{"compound": "orthorhombic Cs₂GeP₂", "space_group": "#72", "method": "r²SCAN+rVV10", "occupation n_5p per Cs atom": 5.9, "occupied Cs 5p band centre relative to the VBM [eV]": -9.42, "occupation n_4s per Ge atom": 1.3, "occupied Ge 4s band centre relative to the VBM [eV]": -9.35, "occupation n_4p per Ge atom": 2.5, "occupation n_3p per P atom": 4.1}
{"compound": "monoclinic C₁₄H₉BrN₄O", "space_group": "#12", "method": "r²SCAN+rVV10", "occupation n_2p per C atom": 2.7, "occupied C 2p band centre relative to the VBM [eV]": -4.91, "occupation n_1s per H atom": 0.7, "occupied H 1s band centre relative to the VBM [eV]": -5.84, "occupation n_2p per O atom": 4.6, "occupied O 2p band centre relative to the VBM [eV]": -3.35}